orthorhombic SiSe2 in Ibam, (010) surface, ending in Se over Si, from the bulk band edges by HSE06 hybrid DFT -> surface electron affinity χ 3.61 eV
PdTi2As2 in P63/mmc, no. 194 by r2SCAN meta-GGA -> product of resistivity and electron mean free path along the least favourable axis 56.1 ×10⁻¹⁶ Ω m²
TcCdO4 in C2/c, no. 15 by r2SCAN meta-GGA -> theoretical bandgap 0.37 eV
Ca2NiCoO6 in I4/m by r²SCAN+U -> unsigned quadrupole coupling constant (QCC) of Ni 6.83 MHz, highest NQR transition frequency for Ni 3.41 MHz, electric field gradient Vzz at Co 14.7 ×10²¹ V/m², ηQ(Co) 0.00, unsigned quadrupole coupling constant (QCC) of Co 149 MHz, highest NQR transition frequency for Co 32.0 MHz
Ru3Fe3MgP4 in P-6m2, no. 187 by r2SCAN meta-GGA -> mean atoms-in-molecules (AIM) basin volume for Mg 5.4 Å3, mean atoms-in-molecules (AIM) basin volume for Fe 9.9 Å3, mean atoms-in-molecules (AIM) basin volume for Ru 16.1 Å3, mean atoms-in-molecules (AIM) basin volume for P 15.0 Å3
LiInThTe3 in Cmcm by r²SCAN+rVV10 -> mean net atomic charge of Li from Bader analysis 0.87 e, mean net atomic charge of In from Bader analysis 0.59 e, mean net atomic charge of Th from Bader analysis 2.02 e, mean net atomic charge of Te from Bader analysis -1.16 e
ZrY3O6 in R-3, no. 148, (21-31) facet, O-terminated, with Zr beneath, from the bulk band edges by HSE06 hybrid DFT -> surface ionisation energy 2.91 eV
film of perovskite Ti3AlC (100) on cubic zinc sulfide (110) by r²SCAN+rVV10 (remark: this method failed a lab check: work of separation) -> ideal work of separation (W_sep) 1.44 J/m2
Al4GaPAs4 in Imm2, no. 44, under 6 GPa by DFT-LDA -> volume per atom 20.4 Å^3/atom
monoclinic samarium oxymolybdate, temp. 300 K by r2SCAN meta-GGA -> κL,a 2.6 W/m·K, lattice thermal conductivity κl in the b direction 2.4 W/m·K, κ_lat (c axis) 3.3 W/m·K
UNaRb2Te4 in P2/m, no. 10 by r²SCAN+rVV10 -> mean atoms-in-molecules (AIM) basin volume for Rb 30.3 Å3, mean atoms-in-molecules (AIM) basin volume for Na 10.1 Å3, mean atoms-in-molecules (AIM) basin volume for U 22.5 Å3, mean atoms-in-molecules (AIM) basin volume for Te 52.1 Å3
Ba4SrAu2 in Ima2 by r2SCAN meta-GGA -> mean atoms-in-molecules (AIM) basin volume for Ba 45.8 Å3, mean atoms-in-molecules (AIM) basin volume for Sr 54.5 Å3, mean atoms-in-molecules (AIM) basin volume for Au 51.6 Å3
GaSc6Te3S2 in C2/m, no. 12, neutral V_{Ga} defect, Ga-rich regime by r²SCAN+rVV10 -> energy of formation 2.35 eV
W2Y2Si2C in C2/m, no. 12 by r2SCAN meta-GGA -> formation energy from the elements -0.61 eV per atom
CuZnMnSnSe4 in I-4 by r²SCAN+rVV10 -> effective mass of conduction electrons within the a–b plane 0.94 m_0, conduction-band effective mass along c 3.1 m_0
Y2MoO12Se3 in P-1, no. 2 by r2SCAN meta-GGA -> single-crystal elastic constant C45 5.1 GPa, single-crystal elastic constant C46 1.5 GPa, single-crystal elastic constant C56 5.0 GPa
silicon calcium oxynitride glass (Ca/(Si+Ca) = 0.28, N/(N+O) = 0.17) by r²SCAN+rVV10 (remark: a learned potential made the glass; this method failed its lab check; its conductivities tend to be low) -> κAF(300 K) 0.903 W/m·K, thermal diffusivity D at T = 300 K 0.470 mm²/s
Sc2Pd4ZnSn in R-3m by r2SCAN meta-GGA -> occupation n_3d per Sc atom 1.8, occupied Sc 3d band center relative to the Fermi level -2.68 eV, occupation n_4d per Pd atom 9.4, occupied Pd 4d band center relative to the Fermi level -3.47 eV, occupation n_3d per Zn atom 10, occupied Zn 3d band center relative to the Fermi level -7.25 eV
LaSrSeS in R3m, no. 160 by r²SCAN+rVV10 -> density of states at the Fermi energy 0.43 per eV per atom
Zn3Hg4CdS8 in P3m1, no. 156 by PET-OMat-S (machine-learned potential) -> formation energy from the elements -0.41 eV per atom
MnSbO2I in P21/m, no. 11 by DFT (PBEsol) (remark: not the ground state) -> bulk modulus 41 GPa
hafnium tetraiodide in C2/c, no. 15 by r²SCAN+rVV10 with HSE06 band edges (remark: only lower bounds) -> p-type pinning energy E_pin(p) − E_VBM -0.32 eV, n-type pinning energy below the conduction band minimum -0.78 eV
Zr7P4 in C2/m, no. 12, (001) facet, Zr-terminated, with Zr and P beneath by r2SCAN meta-GGA -> γ_avg 1.69 J/m2, half the trace of the mean surface stress tensor (tensile positive) 3.3 N/m
LuTlTe2 in P63/mmc, no. 194 by DFT-LDA -> formation energy from the elements -0.93 eV per atom
Sr2TiO(PO4)2 in Cc, interstitial H by HSE06 hybrid DFT (remark: further charges may be stable) -> (+1/0) charge transition level above the VBM 3.53 eV, (+1/0) charge transition level below the CBM 1.00 eV
AlBiO3 in I4/mcm, no. 140 by r2SCAN meta-GGA -> mean net atomic charge of Bi from Bader analysis 1.98 e, mean net atomic charge of Al from Bader analysis 2.60 e, mean net atomic charge of O from Bader analysis -1.53 e
NiSi(101)/Si(111) contact with Te dopant atoms on interfacial Si sites, 1.95×10¹⁴ atoms/cm² by HSE06 hybrid DFT (remark: an idealized interface; the same calculation in r2SCAN failed its lab check) -> impurity energy at the interface relative to the Si interior -2.49 eV, segregation energy from bulk NiSi -2.15 eV, site energy inside NiSi with respect to that inside Si -0.34 eV, electron barrier change due to interface doping, ΦBn(doped) − ΦBn(clean) -0.07 eV
Lu4NO3 in Pm-3m, no. 221 by r2SCAN meta-GGA -> formation energy from the elements -2.71 eV per atom
Am2RaK2O7 in I4/mmm, no. 139 by r2SCAN meta-GGA -> mean net atomic charge of K from Bader analysis 0.86 e, mean net atomic charge of Ra from Bader analysis 1.62 e, mean net atomic charge of Am from Bader analysis 2.40 e, mean net atomic charge of O from Bader analysis -1.16 e
NiBaO2 in Cmcm, no. 63, N_{O} defect by r²SCAN with HSE06 band edges -> zero-phonon line energy E_ZPL for capture of a hole by the defect with charge -1 1.60 eV, relaxation energy for hole capture in charge state -1 0.46 eV, classical NMP hole-capture barrier (initial charge state -1) 0.71 eV, peak emission energy Eem for hole capture at charge -1 (if radiative) 1.14 eV
BeCdS2 in Pna21, no. 33 by r2SCAN meta-GGA (remark: signs depend on the cell's orientation) -> lattice contribution to the linear electro-optic coefficient r33 0.17 pm/V, lattice contribution to the linear electro-optic coefficient r23 -0.35 pm/V, lattice contribution to the linear electro-optic coefficient r42 -0.13 pm/V, lattice contribution to the linear electro-optic coefficient r51 -0.23 pm/V, lattice contribution to the linear electro-optic coefficient r13 0.00 pm/V
MnMgLa2Sr2O8 in Pmm2, no. 25 by r²SCAN+U -> volume per atom 13.2 Å^3/atom